HfNAt (Pmmn, #59), freestanding sheet, 1L nanosheet
functional: sX-LDA
valence band maximum below the vacuum level: 5.94 eV

AgRu(SO4)2 (C2/m), (10-1) surface, ending in O over 3 O, from the bulk band edges
functional: HSE
valence band maximum below the vacuum level: 7.52 eV

Na2PdF4 (P21/c, #14), (001) surface, terminated by F over Na, from the bulk band edges
functional: r²SCAN
valence band maximum below the vacuum level: 5.24 eV

Tl2ZrBr6 (R-3, #148), freestanding sheet, 2L
functional: rVV10
valence band maximum below the vacuum level: 6.73 eV

SrAg2SnSe2S2 (C2), (001) surface, ending in half a plane of Sr over Se, Ag and SnS, from the bulk band edges
functional: HSE
valence band maximum below the vacuum level: 3.85 eV

57R-silicon carbide, (01-12) surface, terminated by SiC (out of Si4C4) over a half-occupied layer of Si4C4, a half-occupied layer of Si4C4, Si2C2 (out of Si3C3), Si4C3 (out of Si4C4) and Si4C4, from the bulk band edges
functional: r²SCAN
valence band maximum below the vacuum level: 5.96 eV
experiment: SiC (cubic, F-43m): surface ionisation energy 7 eV (photoemission threshold)

GaRuF6 (R-3, #148), (11-20) surface, terminated by 2 F over F, from the bulk band edges
functional: r²SCAN
valence band maximum below the vacuum level: 7.33 eV

MgCuP (P63mc), (11-20) surface, 9.9 Å film
functional: GGA-PBEsol
remark: doubtful: the cells may differ in a second way, such as a distortion that only some of them made, so their differences needn't come from the stated change
valence band maximum below the vacuum level: 4.00 eV